Calculated properties

With rev-vdW-DF2, we obtain for Ge2Ga2Te5 [R3m] a volume of the unit cell (hexagonal axes) of 737.7 Å³, a number of atoms in the cell of 27 and a volume per atom of 27.32 Å³. With r²SCAN, we obtain for hexagonal N1 Sn1 Ti2 [P63/mmc] a volume of the unit cell of 115.7 Å³ and a number of formula units Z of 2. Calculations on rhombohedral C3 Ga2 Hf5 [R-3m] with MACE-MPA-0 (machine-learned potential) yield a volume of the unit cell (hexagonal axes) of 468.6 Å³, a number of atoms in the cell of 30 and a volume per atom of 15.62 Å³. With PET-OMat-S (machine-learned potential), we obtain for InHfTi2N4 [P2/m] a volume of the unit cell of 88.21 Å³ and a number of atoms in the cell of 8. Calculations on MnGeSi2N5 [P21/m] with r2SCAN+rVV10 yield a volume of the unit cell of 199.8 Å³ and a number of atoms in the cell of 18. With r2SCAN+rVV10, we obtain for Fr2MgSnTe4 [I-42m] a volume of the unit cell (16 atoms) of 644.6 Å³. With r²SCAN, we obtain for triclinic Fe1 In1 Mg3 N4 [P1] a volume of the unit cell of 924.5 Å³, a number of atoms in the cell of 72 and a volume per atom of 12.84 Å³. With PET-OMat-S (machine-learned potential), we obtain for tetragonal Cu1 Ga1 Hg2 Te4 [I-4] a volume of the unit cell (Z = 2) of 515.7 Å³ and a volume per atom of 32.23 Å³. With DFT-LDA, we obtain for rock-salt NaCl [Fm-3m] a volume of the unit cell of 165.1 Å³ and a number of atoms in the cell of 8. With r²SCAN, we obtain for rhombohedral Mg4 Na1 P3 [R-3m] a volume of the unit cell (hexagonal axes) of 510.7 Å³ and a number of formula units Z of 3. Calculations on hexagonal Mg1 O6 Sc2 Sn1 [P-6m2] with GGA-PBE yield a volume of the unit cell (10 atoms) of 124.4 Å³. Calculations on A15 Cr3Ru with HSEsol yield a volume of the unit cell (Z = 2) of 92.90 Å³. Calculations on cubic Al1 Ba1 Br6 [Fm-3m] with PET-OMat-S (machine-learned potential) yield a volume of the unit cell of 1501 Å³ and a number of atoms in the cell of 32. Calculations on Ta6Mo5Mn [Immm] with r²SCAN yield a volume of the unit cell of 395.5 Å³, a number of formula units Z of 2 and a volume per atom of 16.48 Å³. With r²SCAN, we obtain for tetragonal Al8 Ni4 Zr1 [I4/mmm] a volume of the unit cell (26 atoms) of 357.0 Å³ and a volume per atom of 13.73 Å³. Calculations on orthorhombic C1 Si3 [Pmma] with GFN1-xTB (tight binding) yield a volume of the unit cell (Z = 2) of 132.2 Å³.